With r²SCAN, we obtain for Ti3RhSi3 (space group Cmcm) an ε1 at 633 nm of 0.00 and an imaginary permittivity ε″ at 633 nm of 20. Calculations on intermetallic Sc₄IrGa₁₂ (space group Im3̄m, no. 229) with r²SCAN yield an ε1 at 633 nm of -4.0 and an imaginary permittivity ε″ at 633 nm of 21. With r²SCAN, we obtain for ScZr₂N₃ (scandium zirconium nitride) (space group P3̄m1, no. 164) an ε1 at 633 nm of -8.5 and an imaginary permittivity ε″ at 633 nm of 2.0. Calculations on intermetallic Hf₂NbNi (space group P4/mmm, no. 123) with r²SCAN yield an ε1 at 633 nm of -13 and an imaginary permittivity ε″ at 633 nm of 20. Calculations on La5RuSi2 (space group Pbam) with r²SCAN yield an ε1 at 633 nm of 2.4 and an imaginary permittivity ε″ at 633 nm of 20. Calculations on Ti₂Pt₉Sb (titanium platinum antimonide) (space group P4/mmm, no. 123) with r²SCAN yield an ε1 at 633 nm of 19 and an imaginary permittivity ε″ at 633 nm of 34. Calculations on intermetallic La₄Sn (space group Imma, no. 74) with r²SCAN yield an ε1 at 633 nm of -7.9 and an imaginary permittivity ε″ at 633 nm of 23. With r²SCAN, we obtain for intermetallic Ga₆Sn (space group P4/nbm, no. 125) an ε1 at 633 nm of -53 and an imaginary permittivity ε″ at 633 nm of 33. With r²SCAN, we obtain for intermetallic MgTiNb (space group P4/nmm, no. 129) an ε1 at 633 nm of -14 and an imaginary permittivity ε″ at 633 nm of 22. With r²SCAN, we obtain for LaGaN (lanthanum gallium nitride) (space group R3̄m, no. 166) an ε1 at 633 nm of 13 and an imaginary permittivity ε″ at 633 nm of 7.6. With r²SCAN, we obtain for intermetallic PrCuPb (space group P6₃/mmc, no. 194) an imaginary permittivity ε″ at 633 nm of 14. With r²SCAN, we obtain for DyCr₂Si₂ (dysprosium chromium silicide) (space group I4/mmm, no. 139) an ε1 at 633 nm of 13 and an imaginary permittivity ε″ at 633 nm of 28. Calculations on intermetallic BaIr₂PdGa₄ (space group R3̄m, no. 166) with r²SCAN yield an ε1 at 633 nm of -4.7 and an imaginary permittivity ε″ at 633 nm of 15. With r²SCAN, we obtain for intermetallic Y₆RuRh₅ (space group Cmmm, no. 65) an ε1 at 633 nm of -4.4 and an imaginary permittivity ε″ at 633 nm of 9.8. With r²SCAN, we obtain for Zr₃GeO (space group Cmcm, no. 63) an ε1 at 633 nm of 4.0 and an imaginary permittivity ε″ at 633 nm of 19. With r²SCAN, we obtain for intermetallic Mg₈PtGa₂ (space group C2/m, no. 12) an ε1 at 633 nm of -16 and an imaginary permittivity ε″ at 633 nm of 33. With r²SCAN, we obtain for Ag5Au2Al (space group Pbam) an ε1 at 633 nm of -18 and an imaginary permittivity ε″ at 633 nm of 8.8. With r²SCAN, we obtain for Bi₂Pd₃RhO₈ (bismuth palladium rhodium oxide) (space group P1̄, no. 2) an ε1 at 633 nm of 9.0 and an imaginary permittivity ε″ at 633 nm of 4.7. Calculations on intermetallic YMg₄Zn₂ (space group P4₂/mnm, no. 136) with r²SCAN yield an ε1 at 633 nm of -18 and an imaginary permittivity ε″ at 633 nm of 18. With r²SCAN, we obtain for intermetallic Y₂Zn₆In (space group P3̄m1, no. 164) an ε1 at 633 nm of -6.5 and an imaginary permittivity ε″ at 633 nm of 17. With r²SCAN, we obtain for intermetallic LaIn₂Sn₂ (space group Cmcm, no. 63) an ε1 at 633 nm of -20 and an imaginary permittivity ε″ at 633 nm of 23. Calculations on ScGa6Al (space group P4/mmm) with r²SCAN yield an ε1 at 633 nm of -36 and an imaginary permittivity ε″ at 633 nm of 36. Calculations on Sc5Cu4Ag (space group P4/mmm) with r²SCAN yield an ε1 at 633 nm of -3.1 and an imaginary permittivity ε″ at 633 nm of 6.9. With r²SCAN, we obtain for intermetallic Ca₈Mg₂Zn (space group C2/m, no. 12) an ε1 at 633 nm of -8.4 and an imaginary permittivity ε″ at 633 nm of 5.5. With r²SCAN, we obtain for ZrCo4Pt (space group F-43m) an ε1 at 633 nm of -3.9 and an imaginary permittivity ε″ at 633 nm of 17. With r²SCAN+rVV10, we obtain for In₃Sn₃Se₈ (indium tin selenide) (space group R3̄m, no. 166) an ε1 at 633 nm of 9.8 and an imaginary permittivity ε″ at 633 nm of 5.3. With r²SCAN, we obtain for intermetallic Ba₂Ca₃Zn₂ (space group Cmmm, no. 65) an ε1 at 633 nm of -7.5 and an imaginary permittivity ε″ at 633 nm of 7.2. With r²SCAN, we obtain for intermetallic Sr₃Ag₄Sn₄ (space group Immm, no. 71) an ε1 at 633 nm of -0.38 and an imaginary permittivity ε″ at 633 nm of 11. With r²SCAN, we obtain for intermetallic Ti₂IrPd (space group Fm3̄m, no. 225) an ε1 at 633 nm of 1.4 and an imaginary permittivity ε″ at 633 nm of 10. With r²SCAN, we obtain for intermetallic Mg₆ZnIn (space group P6̄m2, no. 187) an ε1 at 633 nm of -33 and an imaginary permittivity ε″ at 633 nm of 20. With r²SCAN, we obtain for intermetallic Ta₂Nb₃Mo₄ (space group P3̄m1, no. 164) an ε1 at 633 nm of -1.8 and an imaginary permittivity ε″ at 633 nm of 26. With r²SCAN, we obtain for ScPtGaSi (scandium platinum gallium silicide) (space group C2/m, no. 12) an ε1 at 633 nm of 5.2 and an imaginary permittivity ε″ at 633 nm of 25.